Simulation summary

r²SCAN+U gives K2Mo4O11 (Cc) a total spin moment of 4.00 μB/formula unit. DFT-r2SCAN gives orthorhombic zinc gallium phosphide Zn2Ga7P9 (Imm2) a net moment of 0.00 μB/formula unit. DFT-HSE06 predicts that rhombohedral manganese silicide Mn3Si (R-3m) (remark: another spin order may be lower) has a total spin moment of 12.71 μB per formula unit. r²SCAN+rVV10 gives rhombohedral cesium thallium bismuth antimonide Cs7Tl2Bi3Sb6 (R3m) a net moment per formula unit of 0.00 μB.